| compound | symmetry | method | share of polar phonons in the pure crystal's scattering of electrons at 600 K [%] | ratio of the best axis's peak power factor with electrons at 600 K by AMSET to the worst axis's at that doping | peak power factor with electrons at 600 K by AMSET along the best axis [μW/(cm K²)] | conductivity with 10¹⁹ electrons per cm³ at 600 K by AMSET [S/cm] | mobility with 10¹⁹ electrons per cm³ at 600 K by AMSET [cm²/(V s)] |
|---|---|---|---|---|---|---|---|
| trigonal CaCu₂S₂ | P3̄m1, No. 164 | AMSET without the carriers' screening of phonons (r2SCAN's bands fitted to HSE06's, with spin-orbit coupling) | 97 | 1.3 | 5.4 | 92 | 57 |